Calculated properties

- Ga12O17 (P63mc): r²SCAN unit cell volume (Z = 2) 700.1 Å³
- YPdIn (#189): r²SCAN unit cell volume 195.8 Å³, number of atoms in the cell 9
- AuSb (#194): LAK unit cell volume 102.2 Å³, number of atoms in the cell 4, volume per atom 25.54 Å³
- HgZnSeTe (#156): PBEsol unit cell volume 113.1 Å³, number of formula units Z 1, volume per atom 28.27 Å³
- Co₃NiSi₄ (#146): PBE unit cell volume (hexagonal axes, Z = 3) 263.7 Å³, volume per atom 10.99 Å³
- La₂Pd₂O₇ (#227): r²SCAN unit cell volume 1161 Å³, number of atoms in the cell 88
- ZrAsS (#71): PBEsol unit cell volume 223.4 Å³, number of formula units Z 4
- Ba₃SrGe₂Se₈ (#6): r²SCAN unit cell volume 433.7 Å³, number of formula units Z 1
- YBi₃C₆N₁₂ (#146): HSE06 unit cell volume (hexagonal axes) 1155 Å³, number of formula units Z 3, volume per atom 17.50 Å³
- CePtSi₃ (#107): r²SCAN unit cell volume 179.4 Å³, number of formula units Z 2
- Ti2Pd (Fmmm): PBEsol unit cell volume 186.5 Å³, number of formula units Z 4
- ZrTaAlC (#8): r2SCAN+SOC unit cell volume 375.5 Å³, number of atoms in the cell 24
- CoNiAgIr (Pmm2): r²SCAN unit cell volume 54.76 Å³, number of formula units Z 1
- Hf₂CS MAX phase: PET-MAD-S 1.6 (machine-learned potential) unit cell volume 118.8 Å³, number of atoms in the cell 8
- Ca₂MgPbGe₂ (#82): MACE-MPA-0 (machine-learned potential) unit cell volume (Z = 4) 681.5 Å³
- MnPdNi₆ (#123): LDA (remark: doubtful) unit cell volume 85.89 Å³, number of atoms in the cell 8, volume per atom 10.74 Å³